crystal	space group	theory	result
Al6Co2Tm3	Pmmn	DFT-PBE	cell volume V 398.2 Å³; number of formula units Z 2
CuAl	P21/m	DFT-HSE06	unit-cell volume 54.64 Å³; number of atoms in the cell 4
AlPtNi	Pnma	DFT-HSE06	unit cell volume (12 atoms) 155.5 Å³
Bi2O2S	I4/mmm	DFT-PBE	unit-cell volume (10 atoms) 185.2 Å³
AlIn4Ir4B	C2/m	N12	volume of the unit cell (Z = 2) 329.9 Å³
Sn3TiO8	P3m1	DFT-PBEsol	cell volume V 332.0 Å³; number of formula units Z 1
LuCuS2	R-3m	r²SCAN+rVV10	unit-cell volume (hexagonal axes, 12 atoms) 215.6 Å³
delta-MoN	P63mc	DFT (LDA)	unit cell volume (Z = 8) 155.7 Å³
GaAl2Pd3O6	C2/m	MACE-MPA-0 (machine-learned potential)	unit-cell volume (24 atoms) 268.5 Å³; volume per atom 11.19 Å³
ZrNiO3	R-3	r²SCAN+rVV10	unit cell volume (hexagonal axes, Z = 6) 337.4 Å³; volume per atom 11.25 Å³
PdCo4Ni	P3m1	DFT-r2SCAN	unit cell volume (6 atoms) 69.27 Å³; volume per atom 11.55 Å³
α-Sn	Fd-3m	PBE+SOC	conventional cell volume 299.0 Å³; number of atoms in the cell 8